{"compound": "GaAlSb2 (gallium aluminum antimonide)", "space_group": "P3m1, #156", "method": "DFT-LDA", "unit cell volume [Å³]": 113.2, "number of formula units Z": 1}
{"compound": "Sn2GeS6", "space_group": "R-3, #148", "method": "rev-vdW-DF2", "unit cell volume (hexagonal axes, Z = 3) [Å³]": 591.1, "volume per atom [Å³]": 21.89}
{"compound": "Mg2BiPO6", "space_group": "Cmcm", "method": "MACE-MPA-0 (machine-learned potential)", "unit cell volume (Z = 4) [Å³]": 511.4}
{"compound": "Sb3S4", "space_group": "R-3m, #166", "method": "DFT-LDA", "unit cell volume (hexagonal axes) [Å³]": 486.8, "number of formula units Z": 3}
{"compound": "LiMgF3 (lithium magnesium fluoride)", "space_group": "Pna21, #33", "method": "r²SCAN", "unit cell volume (20 atoms) [Å³]": 194.8}
{"compound": "AcCuIO6", "space_group": "C2, #5", "method": "r²SCAN", "unit cell volume (18 atoms) [Å³]": 255.6}
{"compound": "cubic BaSnO3", "space_group": "Pm-3m", "method": "GGA-PBE", "unit cell volume (Z = 1) [Å³]": 73.48}
{"compound": "Sc3Ga2N5", "space_group": "C2/m", "method": "PET-MAD-S 1.6 (machine-learned potential)", "unit cell volume [Å³]": 212.0, "number of formula units Z": 2}
{"compound": "LaCm3(PO4)4", "space_group": "Cm", "method": "r²SCAN", "unit cell volume [Å³]": 631.7, "number of atoms in the cell": 48}
{"compound": "iron oxyhydroxide (FeO(OH))", "space_group": "Pna21, #33", "method": "GGA-PBE", "unit cell volume [Å³]": 218.9, "number of formula units Z": 4}
{"compound": "Ga2Al3Sb5 (gallium aluminum antimonide)", "space_group": "R3m, #160", "method": "SG4", "unit cell volume (hexagonal axes) [Å³]": 865.3, "number of atoms in the cell": 30, "volume per atom [Å³]": 28.84}
{"compound": "TaMoS2Se2", "space_group": "P-6m2, #187", "method": "PBE+D3(BJ)", "unit cell volume [Å³]": 115.3, "number of atoms in the cell": 6, "volume per atom [Å³]": 19.22}
{"compound": "CoNiIr4 intermetallic", "space_group": "P4/mmm, #123", "method": "r²SCAN", "unit cell volume (Z = 1) [Å³]": 78.74, "volume per atom [Å³]": 13.12}
{"compound": "Cs2PbSbH", "space_group": "P21/m, #11", "method": "GGA-PBEsol", "unit cell volume [Å³]": 383.4, "number of atoms in the cell": 10, "volume per atom [Å³]": 38.34}
{"compound": "Sr2BiTaO6", "space_group": "Amm2", "method": "SevenNet-0 (machine-learned potential)", "unit cell volume (Z = 2) [Å³]": 349.2}
{"compound": "Ba2Ni3PdP8 (barium nickel palladium phosphide)", "space_group": "P-4m2, #115", "method": "SevenNet-l3i5 (machine-learned potential)", "unit cell volume [Å³]": 257.3, "number of atoms in the cell": 14}